| formula | symmetry | functional | result |
|---|---|---|---|
| Pt<sub>2</sub>CuZn<sub>6</sub> | C2/m | r2SCAN | volume of the conventional unit cell 247.0 Å³; number of formula units Z 2; volume per atom 13.72 Å³ |
| Sr<sub>2</sub>ZrWO<sub>6</sub> | P-1 | r2SCAN+U | volume of the conventional unit cell (10 atoms) 134.1 Å³ |
| V<sub>2</sub>Mn<sub>9</sub>FeO<sub>16</sub> | C2/m | PBE+U | volume of the conventional unit cell (56 atoms) 674.8 Å³; volume per atom 12.05 Å³ |
| KIr<sub>2</sub>Si<sub>2</sub> | I4/mmm | r2SCAN | volume of the conventional unit cell (Z = 2) 185.2 Å³ |